{"compound": "Pt7FeNi8", "space_group": "Fmmm", "method": "revPBE", "remark": "another spin order may be lower", "magnetic moment per formula unit [μB]": 10.90}
{"compound": "RuZn", "space_group": "Pm-3m", "method": "vdW-DF-cx+SOC", "remark": "doubtful", "magnetic moment per formula unit [μB]": 0.59}
{"compound": "BaFe2SnO6", "space_group": "P4/mmm", "method": "r2SCAN", "remark": "another spin order may be lower", "magnetic moment per formula unit [μB]": 7.81}
{"compound": "ZnInPSe", "space_group": "R3m", "method": "r2SCAN", "magnetic moment per formula unit [μB]": 0.00}
{"compound": "CaMoO3", "space_group": "P2_1/c", "method": "r2SCAN+U", "magnetic moment per formula unit [μB]": 0.00}
{"compound": "CoNiCu2", "space_group": "Pmm2", "method": "PBEsol", "remark": "another spin order may be lower", "magnetic moment per formula unit [μB]": 1.94}
{"compound": "RbSc7Ta2B16O2", "space_group": "P2/m", "method": "r2SCAN+rVV10", "magnetic moment per formula unit [μB]": 0.00}
{"compound": "TiMnRu2", "space_group": "P4/mmm", "method": "optB86b-vdW", "remark": "other calculations of this phase find no net moment", "magnetic moment per formula unit [μB]": 3.19}
{"compound": "Pb5O6", "space_group": "R3c", "method": "r2SCAN", "magnetic moment per formula unit [μB]": 0.00}
{"compound": "FeTl3", "space_group": "P42/mnm", "method": "PBEsol+SOC", "remark": "another spin order may be lower", "magnetic moment per formula unit [μB]": 2.36}
{"compound": "MnAg3Au12", "space_group": "P4/mmm", "method": "r2SCAN", "magnetic moment per formula unit [μB]": 0.00}
{"compound": "CsBa6Zr7O21", "space_group": "R-3", "method": "r2SCAN", "magnetic moment per formula unit [μB]": 0.95}
{"compound": "Cd4BeTe5", "space_group": "I-4", "method": "r2SCAN+rVV10", "magnetic moment per formula unit [μB]": 0.00}
{"compound": "K2LiAlP2", "space_group": "Ibam", "method": "HSE06+D3", "magnetic moment per formula unit [μB]": 0.00}
{"compound": "V6O11", "space_group": "P-1", "method": "r2SCAN+rVV10", "magnetic moment per formula unit [μB]": 8.00}
{"compound": "Nb14VRu", "space_group": "P4/mmm", "method": "r2SCAN", "magnetic moment per formula unit [μB]": 0.00}